Computed values

Compound & Space group & Method & Remark & Result \\
\hline
AgSb2Au & Cmmm & PBE & - & conventional cell volume (8 atoms) 190.0 Å³ \\
Ca2CuPtN & P4/mmm & HSE06 & - & unit cell volume (Z = 1) 89.49 Å³ \\
Zr3Pt4As4 & I-42m & PBEsol & - & volume of the unit cell (22 atoms) 449.4 Å³ \\
zinc selenogallate (ZnGa2Se4) & P21/m & r²SCAN+rVV10 & - & cell volume 326.2 Å³; number of formula units Z 2; volume per atom 23.30 Å³ \\
zirconium chloride (ZrCl4) & P2/c & r²SCAN+D3(BJ) & doubtful & unit cell volume 272.7 Å³; number of atoms in the cell 10 \\
MgMnO3 & Pnma & PBE & - & conventional cell volume 186.0 Å³; number of formula units Z 4; volume per atom 9.300 Å³ \\
CsAs4O6I & P6/mmm & vdW-DF3-opt2 & - & unit cell volume 238.1 Å³; number of atoms in the cell 12 \\
K2YUSe4 & P2/m & r²SCAN+rVV10 & - & unit cell volume (8 atoms) 235.9 Å³ \\
Y2Rh2In & P4/mbm & r²SCAN & - & unit-cell volume 210.8 Å³; number of formula units Z 2 \\
V4Ga3Al2 & C2/m & r²SCAN & - & conventional cell volume (18 atoms) 260.8 Å³ \\
MnVO3 & R-3 & r²SCAN & - & volume of the unit cell (hexagonal axes) 311.7 Å³; number of formula units Z 6 \\
MnBe3 & P4/mmm & r²SCAN & - & cell volume V 34.64 Å³; number of atoms in the cell 4; volume per atom 8.660 Å³ \\